Formula & Symmetry & Method & Magnetic moment [μB per formula unit] \\
\hline
L10 iron palladium & P4/mmm & DFT-PBE & 3.29 \\